Simulation summary

GGA-PBE gives rock-salt InN a volume of the unit cell of 106.6 Å³, a number of atoms in the cell of 8 and a volume per atom of 13.32 Å³.
r²SCAN gives N5 Na1 Sc5 in P4/mmm, #123 a volume of the unit cell of 141.8 Å³ and a number of formula units Z of 1.
r²SCAN predicts that Mn6 Nb5 Ti1 in Immm, #71 has a volume of the unit cell (24 atoms) of 335.8 Å³ and a volume per atom of 13.99 Å³.
r2SCAN+rVV10 gives Ra6 S5 in C2/m, #12 a volume of the unit cell of 862.4 Å³ and a number of atoms in the cell of 22.